## VNa2RbO4 (space group I-42m, no. 121), on the lattice of KNa2VO4
HSE06+BSE results
binding energy of the first direct exciton: 2.699 eV
lowest bright exciton energy: 3.314 eV
refractive index n at 589 nm with electron-hole interaction: 1.766

## WMoNaCs3O8 (space group P3m1, no. 156), -0.5% biaxial strain in the (0001) plane
HSE06+BSE results
binding energy of the first direct exciton: 3.027 eV
lowest bright exciton energy: 4.409 eV
refractive index n at 589 nm with electron-hole interaction: 1.788

## TcMnF6 (space group Fm-3m, no. 225), spins ferromagnetic
HSE06+BSE results
binding energy of the first direct exciton: 2.116 eV

## Tl2YCsI6 (space group R3, no. 146)
G0W0+BSE results
binding energy of the first direct exciton: 0.754 eV
lowest bright exciton energy: 4.289 eV
refractive index n at 589 nm with electron-hole interaction: 2.056